Simulation summary

Q: What does r²SCAN give for AlV3Hf2 (R-3m, #166)?
A: The N(E_F) including spin-orbit coupling is 1.01 per eV per atom and the cohesion energy calculated with SO coupling is 5.06 eV per atom.

Q: What does r²SCAN give for Y2RhIrGa4 (Amm2)?
A: The N(E_F) including spin-orbit coupling is 0.61 per eV per atom.

Task: estimate the r²SCAN result for SnPdK (C2/m, #12).
Answer: N(E_F) including spin-orbit coupling 0.23 per eV per atom

Q: What does r²SCAN give for SrCuPu2N4 (Cmcm)?
A: The N(E_F) including spin-orbit coupling is 0.33 per eV per atom.